First-principles data

Task: estimate the DFT-r2SCAN result for Li$_{2}$MgCl$_{4}$ (space group R$\bar{3}$, rhombohedral).
Answer: unit cell volume (hexagonal axes) 3290 Å³ and number of atoms in the cell 126

Q: What does DFT-r2SCAN give for Ti$_{2}$NbBi (space group P4$_{2}$/mmc, tetragonal)?
A: The unit cell volume (8 atoms) is 151.0 Å³ and the volume per atom is 18.88 Å³.

Task: estimate the GFN1-xTB (tight binding) result for Al$_{7}$P$_{2}$As$_{5}$ (space group R3m, rhombohedral).
Answer: unit cell volume (hexagonal axes, 42 atoms) 904.9 Å³ and volume per atom 21.54 Å³

Task: estimate the DFT-r2SCAN result for LiSrIn (space group Imma, orthorhombic).
Answer: unit cell volume 342.0 Å³ and number of formula units Z 4